Simulation summary

delafossite AgCrO2 (space group R-3m), start: r²SCAN
functional: DFT (r2SCAN)
r2SCAN mean-field band gap underlying one-shot GW: 1.65 eV

chromium orthoniobate (space group No. 65), start: r²SCAN
functional: DFT (r2SCAN)
r2SCAN mean-field band gap underlying one-shot GW: 0.59 eV